Calculated properties

HSE06 hybrid DFT gives CuZn2GaS4 (I-4) a calculated band gap of 2.46 eV.
r²SCAN+rVV10 gives tetragonal CuAl2(110) deposited on hexagonal WSe2(0001) a shortest distance across of 2.87 Å and an interface dipole of 0.15 eV.
r2SCAN meta-GGA gives CsEu(SO4)2 (P-3) a hole mass (in the ab plane) of 9.4 m_e.
r2SCAN meta-GGA gives Zr2TiNi2 (P4/mbm) a net moment of 0.00 μB per atom.